Calculated properties

formula; symmetry; theory; result
C22H16O2; Pc; r²SCAN+rVV10; "electron effective mass along the b axis 6.3 m0; electron m* (∥ c) 8.5 m0"
Ga2SrP2; P21/c; r²SCAN; "electron m* (∥ c) 0.25 m0; electron effective mass along the b axis 0.91 m0; m_e* (⊥ bc) 0.94 m0"
ZrCs2F6; P-3m1; r²SCAN; "effective mass of conduction electrons within the a–b plane 13 m0; electron m* (∥ c) 7.1 m0"
RbNaAsH; P3m1; r²SCAN+rVV10; "effective mass of conduction electrons within the a–b plane 0.22 m0; electron m* (∥ c) 0.42 m0"